We ran r²SCAN with HSE06 band edges on the V$_{\mathrm{Mg}}$ defect in orthorhombic MgBeO$_{2}$ (magnesium beryllium oxide) [No. 33] and found that its photoluminescence linewidth at 300 K for recombination of a conduction-band electron with the defect in charge state -1 is 0.83 eV.

When the H$_{\mathrm{i}}$ defect in cubic Cs$_{2}$GeCl$_{6}$ [No. 225] is calculated with r²SCAN+rVV10 with HSE06 band edges, the luminescence band width at 300 K for capture of a hole by the defect with charge 0 is 0.61 eV.

When magnesium substituting for samarium in Cl1 O3 Se1 Sm1 [Pnma, #62] is calculated with r²SCAN with HSE06 band edges (remark: further charges may be stable), the photoluminescence linewidth at 300 K for recombination of a conduction-band electron with the defect in charge state 0 is 0.70 eV.

We ran r²SCAN with HSE06 band edges on the V$_{\mathrm{O}}$ defect in bixbyite In$_{2}$O$_{3}$ [No. 206] (remark: further charges may be stable) and found that its luminescence band width at 300 K for capture of a hole by the defect with charge +1 is 0.44 eV.

When Cl on S's site in Ba2TiS4 [Pnma] (site 4c at 0.02 0.25 0.91) is calculated with r²SCAN+rVV10 with HSE06 band edges (remark: further charges may be stable), the luminescence band width at 300 K for capture of a hole by the defect with charge 0 is 0.41 eV.

We ran r²SCAN+rVV10 with HSE06 band edges on W on B's site in h-BN [P63/mmc] and found that its luminescence band width at 300 K for capture of a hole by the defect with charge 0 is 0.63 eV.

We ran r²SCAN with HSE06 band edges on the V$_{\mathrm{H}}$ defect in β-SrNH and found that its photoluminescence linewidth at 300 K for recombination of a conduction-band electron with the defect in charge state 0 is 0.52 eV.

When the Ga$_{\mathrm{Ti}}$ defect in β-Al$_{2}$TiO$_{5}$ [No. 63] is calculated with r²SCAN with HSE06 band edges (remark: further charges may be stable), the photoluminescence linewidth at 300 K for recombination of a conduction-band electron with the defect in charge state 0 is 0.73 eV.

When the V$_{\mathrm{P}}$ defect in cubic ordered In$_{0.875}$Ga$_{0.125}$P [No. 216] (on the 16e position, fractional coordinates 0.88, 0.88, 0.88) is calculated with r²SCAN+rVV10 with HSE06 band edges, the luminescence band width at 300 K for capture of a hole by the defect with charge 0 is 0.29 eV.

When the V$_{\mathrm{N}}$ defect in tetragonal SrTiN$_{2}$ (strontium titanium nitride) [No. 129] (crystallographic site 2a located at 0.75, 0.25, 0) is calculated with r²SCAN with HSE06 band edges, the luminescence band width at 300 K for capture of a hole by the defect with charge +1 is 0.39 eV.

When the Co$_{\mathrm{Sc}}$ defect in thortveitite (Sc$_{2}$Si$_{2}$O$_{7}$) [No. 12] is calculated with r²SCAN with HSE06 band edges, the photoluminescence linewidth at 300 K for recombination of a conduction-band electron with the defect in charge state 0 is 0.70 eV.

When the V$_{\mathrm{Si}}$ defect in orthorhombic BaSi$_{2}$O$_{2}$N$_{2}$ [No. 60] is calculated with r²SCAN with HSE06 band edges, the photoluminescence linewidth at 300 K for recombination of a conduction-band electron with the defect in charge state +1 is 0.93 eV.